Simulation summary

| formula | symmetry | theory | theoretical band gap [eV] |
|---|---|---|---|
| tetragonal BaAg2Ta2O7 (barium silver tantalum oxide) | I4/mmm, No. 139 | HSE06 | 2.8 |